First-principles data

AuGaO2 [R-3m], holes
functional: HSE06+SOC
thermopower S with 1e+18 carriers/cm³ at 600 K: 674 uV/K
thermopower S with 1e+19 carriers/cm³ at 600 K: 476 uV/K
thermopower S with 1e+20 carriers/cm³ at 600 K: 284 uV/K
thermopower S with 1e+21 carriers/cm³ at 600 K: 126 uV/K

Cr<sub>3</sub>WB<sub>4</sub> [Imm2, #44]
functional: r2SCAN meta-GGA
Fermi-level DOS including spin-orbit effects: 0.34 per eV per atom
cohesive energy with SOC: 5.75 eV/atom